| crystal | symmetry | theory | contribution of {001} to the surface area of the equilibrium crystal shape (ECS) [%] |
|---|---|---|---|
| ThCu4Al8 | I4/mmm | r2SCAN+rVV10 | 1.6 |